Computed values

Q: What does HSE06 + SOC give for conduction electrons in PbReO₄Cl (Pmn2₁)?
A: The Seebeck coefficient at 900 K (doping 1e+18 per cm³) is -775 μV/K, the Seebeck coefficient at 900 K (doping 1e+19 per cm³) is -576 μV/K, the Seebeck coefficient at 900 K (doping 1e+20 per cm³) is -378 μV/K and the Seebeck coefficient at 900 K (doping 1e+21 per cm³) is -179 μV/K.